PBEsol run on MgCd4Se5 (R3m), -1.2% biaxial strain in the (0001) plane finished: lowest q = 0 optical phonon frequency ν_opt (minus sign if imaginary) = 23.37 cm-1
PET-OMAD-S (machine-learned potential) run on MgPb3SnTe5 (R3m, no. 160) finished: lowest q = 0 optical phonon frequency ν_opt (minus sign if imaginary) = 32.04 cm-1
r2SCAN run on As3B4GaSb2 (R3m, no. 160) finished: lowest q = 0 optical phonon frequency ν_opt (minus sign if imaginary) = 22.49 cm-1
rVV10 run on Sn2TaSe4Te2 (C2/m) finished: lowest q = 0 optical phonon frequency ν_opt (minus sign if imaginary) = -76.69 cm-1
PBEsol run on CaPt2ScTi (I-4m2, no. 119) finished: lowest q = 0 optical phonon frequency ν_opt (minus sign if imaginary) = 96.97 cm-1, basal-plane resistivity due to electron-phonon scattering at 300 K = 46.28 μΩ cm, c-axis ρe-ph at 300 K = 53.04 μΩ cm, λ = 0.355, mean free path le of conduction electrons at 300 K = 4.029 nm
r2SCAN run on Ag3Zn4 (I4/mmm, no. 139) finished: lowest q = 0 optical phonon frequency ν_opt (minus sign if imaginary) = 50.98 cm-1
PBEsol run on Cs2H4Pd (P42/mnm, no. 136) finished: lowest q = 0 optical phonon frequency ν_opt (minus sign if imaginary) = 31.39 cm-1, average ε∞ = 3.053, mean long-wavelength refractive index = 1.747, signed birefringence (nε − nω) = 0.021
LDA run on 1T-PtSe2 (P-3m1), +1% uniaxial strain along [11-20] (remark: doubtful: it relaxed to a cell whose proportions differ from the given one's by over 8%) finished: lowest q = 0 optical phonon frequency ν_opt (minus sign if imaginary) = 160.7 cm-1